First-principles data

Calculations on a Cd monovacancy (V_Cd) in mercury cadmium sulfide (HgCd2S3) (Cc) (site 4a at 0.5 0.08 0.5) with r2SCAN+rVV10 with HSE06 band edges (remark: further charges may be stable) yield a (4+/2+) charge transition level above the VBM of 0.06 eV, a (4+/2+) charge transition level below the CBM of 1.46 eV, a (2+/0) charge transition level above the VBM of 0.52 eV, a (2+/0) charge transition level below the CBM of 1.01 eV, a (0/2-) charge transition level above the VBM of 0.86 eV and a (0/2-) charge transition level below the CBM of 0.66 eV.
Calculations on YAu2Al5 (Immm) with r2SCAN meta-GGA yield a real relative permittivity (n² − k²) at 633 nm of 1.1 and an imaginary dielectric function ε_2(633 nm) of 34.
With r2SCAN with HSE06's shift, we obtain for a-Ti0.43Te0.57O2 (remark: a learned potential made the glass) a calculated E_g (Tauc) of 3.486 eV and a n(633 nm) of 2.273.
With r2SCAN meta-GGA, we obtain for Ca5V3O13 (P63/m) a D_calc of 3.21 g/cm³.
Calculations on magnesium palladium arsenide (MgPd6As2) (C2/m) with r2SCAN meta-GGA yield an enthalpy of formation of -0.38 eV/atom.
Calculations on a face-centered cubic Pt (111)/orthorhombic AlTaO4 (010) Schottky contact with r2SCAN+rVV10 with HSE06 band edges (remark: this method failed a lab check: a barrier's change between two metals on one substrate) yield a Schottky barrier to the conduction band of 1.84 eV and a Schottky barrier to the valence band of 3.14 eV.
Calculations on La substituting for Ba (La_Ba) in barium platinum zirconium oxide (Ba2PtZrO6) (Fm-3m) with DD-RSH-CAM (remark: further charges may be stable) yield a (+/0) charge transition level above the VBM of 3.26 eV and a (+/0) charge transition level below the CBM of 1.03 eV.
Calculations on theta-copper dialuminide with r2SCAN meta-GGA yield a bandwidth of hyperbolic dispersion of 0.00 eV and an absorptive part ε_2 of the interband dielectric function averaged from 800 to 2500 nm of 30.
With G₀W₀@r2SCAN, we obtain for MoAl3 intermetallic (Immm) an excited-electron lifetime at 2 eV from one-shot GW of 7.1 fs, an electron inelastic mean free path λ at 2 eV in the G0W0 approximation of 3.5 nm, an electron inelastic mean free path λ at 5 eV in the G0W0 approximation of 1.6 nm, a τ_h at 2 eV (G₀W₀) of 10.8 fs and a hole IMFP at 2 eV (G0W0) of 3.6 nm.
Calculations on EuGaSn intermetallic (P6_3/mmc) with r2SCAN meta-GGA (remark: metallic, and in good metals electrons carry most of the heat) yield a B/G of 1.43, a longitudinal speed of sound of 3.57 km/s, a transverse speed of sound of 2.15 km/s, an average elastic wave velocity v_m of 2.38 km/s, a T_D of 236 K and a minimum lattice thermal conductivity κ_min of 0.49 W m-1 K-1.
With MACE-MPA-0 (machine-learned potential), we obtain for SnPb2S2Te (P-3m1) (at 2 GPa) a cell volume per atom of 27.9 A^3/atom.
With PET-OMAD-S (machine-learned potential), we obtain for Sn2AsI (R-3m) an elastic stiffness coefficient c44 of 21.88 GPa, a Poisson's ratio (Voigt–Reuss–Hill average) of 0.336, a longitudinal sound speed in the polycrystalline material of 2.936 km/s, a transverse wave speed c_T in a polycrystalline solid of 1.460 km/s and a Debye temperature from elastic constants of 157.9 K.